Simulation summary

At the PBEsol+DMFT level, MoIr3 in I4/mmm shows a coefficient of the T-linear term in the electronic heat capacity of 8.372 mJ/(mol K²).
According to PBEsol+DMFT, NbAuAl2 in P4/mmm (under biaxial strain of -2% in the (100) plane) has a coefficient of the T-linear term in the electronic heat capacity of 3.520 mJ/(mol K²).
According to PBEsol+DMFT, Ru6CoAl in Pm-3 has a coefficient of the T-linear term in the electronic heat capacity of 53.888 mJ/(mol K²).
According to PBEsol+DMFT, MgCuNiAl in F-43m has a coefficient of the T-linear term in the electronic heat capacity of 3.596 mJ/(mol K²).
According to PBEsol+DMFT, B19 TiAu in Pmma (at 5 GPa) has a coefficient of the T-linear term in the electronic heat capacity of 12.056 mJ/(mol K²).
At the PBEsol+DMFT level, SrCaRu2O6 in P4/mmm (at the lattice parameters of SrCaSn2O6) shows a coefficient of the T-linear term in the electronic heat capacity of 95.58 mJ/(mol K²).
At the PBEsol+DMFT level, V2Nb2S5Se3 in Pm shows a coefficient of the T-linear term in the electronic heat capacity of 34.21 mJ/(mol K²).
At the PBEsol+DMFT level, a thin (110)-oriented layer of LaCoPdP2 (~8 Å slab cut parallel to {100} of the tetragonal parent structure, with Fe occupying the outermost Co sites) shows a coefficient of the T-linear term in the electronic heat capacity of 20.780 mJ/(mol K²).